Calculated properties

| Crystal | Space group | Theory | Result |
|---|---|---|---|
| Ge2Si | P-62m | HSE06 | unit-cell volume (Z = 4) 262.6 Å³ |
| ZrTi3Si3Ge | Pm | PBE | unit cell volume 128.4 Å³; number of formula units Z 1 |
| BeHg2Se2Te | P3m1 | PBEsol | volume of the conventional unit cell 159.0 Å³; number of formula units Z 1 |
| SrCa2SnO | P4/mmm | HSE06 | unit cell volume (5 atoms) 120.9 Å³; volume per atom 24.19 Å³ |